{"formula": "Sn2NiFeNb2", "sg": "I-42d", "case": "300 K", "xc": "r²SCAN", "median mean free path of heat carriers [nm]": 61, "median group velocity of heat-carrying phonons [km s⁻¹]": 2.9, "τ_median of heat-conducting phonons [ps]": 17}
{"formula": "C17H15ClO3S", "sg": "P-1", "xc": "r2SCAN+rVV10", "valence-band separation Ev1 − Ev2 [eV]": 0.07}
{"formula": "Ba6Ge2NF", "sg": "P21/c", "xc": "r2SCAN+rVV10 shifted to the HSE06 gap", "calculated E_onset − Eg [eV]": 0.07, "direct absorption edge (α = 10 μm⁻¹) [eV]": 1.30, "coefficient of direct absorption for 589 nm light [per μm]": 51, "η_max of an ideal 0.5 μm thick solar cell (direct transitions only) [%]": 24.3}
{"formula": "Si2CN4", "sg": "Aea2", "xc": "r²SCAN", "remark": "elastically unstable", "elastic constant C44 [GPa]": -8.0, "elastic constant C55 [GPa]": 88.2, "elastic constant C66 [GPa]": -8.0}
{"formula": "HfInRbF6", "sg": "P-31c", "xc": "r²SCAN", "calculated VBM–CBM gap [eV]": 2.63}
{"formula": "CsCl-type RuV", "case": "(100) slab, outermost layer a half-occupied layer of Ru, subsurface V", "xc": "r²SCAN", "direction-averaged surface stress (tensile positive) [N/m]": 3.2}
{"formula": "AgMg4As3O12", "sg": "I-42d", "xc": "r2SCAN+SOC", "spin splitting ΔEVB [meV]": 5, "conduction-band spin splitting [meV]": 0.00}
{"formula": "Al8Fe4Hf", "sg": "I4/mmm", "xc": "r²SCAN", "maximum ρλ over the transport axes [×10⁻¹⁶ Ω m²]": 26.4, "transport spin polarization Pt [%]": 29}
{"formula": "In5PtCa", "sg": "P4/mmm", "case": "Co(Pt), 1 out of 4", "xc": "HSE", "mean density of states in a window of roughly ±0.4 eV centred on EF [states/eV per atom]": 0.291}
{"formula": "C4H4O4", "sg": "Pc", "xc": "r2SCAN+rVV10", "elastic constant C46 [GPa]": 9.1}
{"formula": "Hf3Sr2O8", "sg": "C2/m", "xc": "HSE", "calculated VBM–CBM gap [eV]": 5.95}
{"formula": "Al11Zn18", "sg": "Cm", "xc": "r²SCAN", "number of electrons in occupied 3d states per Zn atom": 10, "Zn 3d-band center vs. EF (occupied states) [eV]": -7.81, "number of electrons in occupied 3p states per Al atom": 3.0, "Al 3p-band center vs. EF (occupied states) [eV]": -4.14}
{"formula": "SrLaTa2O3N3", "sg": "P1", "xc": "r²SCAN", "remark": "signs depend on the cell's orientation", "piezoelectric coefficient e21 [C/m2]": 0.72, "piezoelectric coefficient e22 [C/m2]": 1.33, "piezoelectric coefficient e23 [C/m2]": -0.62, "piezoelectric coefficient e24 [C/m2]": 1.67, "piezoelectric coefficient e25 [C/m2]": 0.31, "piezoelectric coefficient e26 [C/m2]": 1.84}
{"formula": "Cd2SiGeP4", "sg": "I-4", "xc": "HSE", "remark": "doubtful: it includes the strain energy of another functional's geometry", "enthalpy of mixing ΔH_mix from the I-42d end members CdGeP2 and CdSiP2 [meV/atom]": -0.161}
{"formula": "Zr7N8", "sg": "P-1", "xc": "r²SCAN", "reflectivity at 450 nm [%]": 15, "reflectivity at 550 nm [%]": 35, "reflectivity at 633 nm [%]": 63, "reflectivity at 650 nm [%]": 66}
{"formula": "CoGeS", "sg": "P21/c", "case": "(010) slab, outermost layer GeS, subsurface Co, from the bulk band edges", "xc": "r²SCAN", "surface IP [eV]": 4.99}